DFT results

Formula  Space group  Method  Result
KLaNb4O12  Pccm  r²SCAN  volume of the unit cell (Z = 2) 497.9 Å³; volume per atom 13.83 Å³
Bi2MgO6  P321  r²SCAN  volume of the unit cell (27 atoms) 345.1 Å³; volume per atom 12.78 Å³
Zr6NbN7  R-3  GGA-PBEsol  volume of the unit cell (hexagonal axes, 42 atoms) 487.2 Å³
BaO  P63/mmc  r²SCAN  volume of the unit cell (Z = 2) 99.44 Å³
Ba3Sm4O9  R3  r²SCANh  volume of the unit cell (hexagonal axes, 48 atoms) 870.7 Å³
BaV2N4  P-31m  r²SCAN  volume of the unit cell 219.4 Å³; number of atoms in the cell 14; volume per atom 15.67 Å³
Hg3ZnSe3Te  R3m  Stillinger-Weber (force field)  volume of the unit cell (hexagonal axes, 24 atoms) 674.0 Å³
BeZn3O4  I-42m  GGA-PBEsol  volume of the unit cell (Z = 2) 165.6 Å³; volume per atom 10.35 Å³
Zr3PtGa5  P-62m  r²SCAN  volume of the unit cell (Z = 1) 156.3 Å³
C15 LaRu2  Fd-3m  GGA-PBE  volume of the unit cell 458.4 Å³; number of formula units Z 8; volume per atom 19.10 Å³
AlCu3  Pmmm  SevenNet-l3i5 (machine-learned potential)  volume of the unit cell 49.72 Å³; number of formula units Z 1; volume per atom 12.43 Å³
CdMnTe2  Cm  MACE-MPA-0 (machine-learned potential)  volume of the unit cell (8 atoms) 279.4 Å³; volume per atom 34.92 Å³